DFT results

GaAlPt2Rh in Cmmm, superlattice, 1/1 stacking | r²SCAN | mean distance from Ga to its 13 nearest neighbours: 2.734 Å